Nb5Pb [#65] / PBEsol / average DOS within approximately ±0.2 eV of the Fermi level 0.841 states/eV per atom / G_Hill 54.99 GPa / Young's modulus (Voigt–Reuss–Hill average) 148.9 GPa / VRH Poisson's ratio 0.354 / longitudinal sound speed in the polycrystalline material 4.900 km/s / transverse acoustic velocity vT in polycrystalline form 2.331 km/s
RhNi4Cu4 [I4/mmm] / r2SCAN / average DOS within approximately ±0.2 eV of the Fermi level 1.122 states/eV per atom / spin polarization P close to the Fermi level -52.73 % / maximum atom-resolved spin moment 0.458 Bohr magnetons
ZnSb2 [#71], in the unit cell of MgSb2 / MVS / average DOS within approximately ±0.2 eV of the Fermi level 0.377 states/eV per atom
hcp Cu [P63/mmc] / r2SCAN / average DOS within approximately ±0.2 eV of the Fermi level 0.308 states/eV per atom / ⟨vF⟩ 10.46 10⁵ m/s
MgTaRh2(100) [#139], t_film = 4.2 Å / HISS / average DOS within approximately ±0.2 eV of the Fermi level 0.610 states/eV per atom
Ta3B2 [P4/mbm], -4.5% biaxial strain in the (110) plane, other dimensions held / SG4 / average DOS within approximately ±0.2 eV of the Fermi level 0.252 states/eV per atom / E(ε) − E(0) 117.2 meV atom⁻¹ / average in-plane stress (tensile positive) -37.29 GPa
RuZnGa2 [#123] / GAM / average DOS within approximately ±0.2 eV of the Fermi level 0.503 states/eV per atom / ⟨vF⟩ 4.989 10⁵ m/s
uranium antimonide (USb) [#225] / optB86b-vdW / average DOS within approximately ±0.2 eV of the Fermi level 3.567 states/eV per atom / ⟨vF⟩ 0.892 10⁵ m/s / spin polarization P close to the Fermi level 86.50 % / maximum atom-resolved spin moment 2.394 Bohr magnetons [lab value: ordered moment = 2.82 μB (NaCl type, for U, extrapolated to 0 K, neutron diffraction)]
AuAlS2 [#140] / LDA / average DOS within approximately ±0.2 eV of the Fermi level 0.187 states/eV per atom
LaPtAuSi2, thin film exposing the (100) face, ~11 Å thick, indexed on the ordered crystal's axes / r2SCAN / average DOS within approximately ±0.2 eV of the Fermi level 0.454 states/eV per atom
MgYScNi2 [#119] / HSE06 / average DOS within approximately ±0.2 eV of the Fermi level 0.588 states/eV per atom
RuMo2Al [Ama2] / PBEsol / average DOS within approximately ±0.2 eV of the Fermi level 0.739 states/eV per atom / G_Hill 109.7 GPa / Young's modulus (Voigt–Reuss–Hill average) 286.3 GPa / VRH Poisson's ratio 0.305 / longitudinal sound speed in the polycrystalline material 6.533 km/s / transverse acoustic velocity vT in polycrystalline form 3.459 km/s